Simulation summary

Task: estimate the r²SCAN result for La2Cu3InGe4 [P-4m2].
Answer: hull distance 41 meV atom⁻¹, cohesive energy per atom 4.28 eV per atom, DOS at the Fermi level 0.16 per eV per atom, bare linear specific-heat coefficient γb 3.7 mJ/(mol K²) and theoretical density 7.47 g/cm³

Measurements on Y (P63/mmc) find a cohesive energy of 422 kJ/mol (sublimation enthalpy) and a Sommerfeld coefficient of 8.2 mJ/(mol K²). Measurements on Y (hcp, P63/mmc) find a density of 4.469 g/cm³ (300 K).
Task: estimate the r²SCAN result for Y [R-3m].
Answer: hull distance 17 meV atom⁻¹, cohesive energy per atom 4.10 eV per atom, DOS at the Fermi level 1.19 per eV per atom, bare linear specific-heat coefficient γb 2.80 mJ/(mol K²) and theoretical density 4.40 g/cm³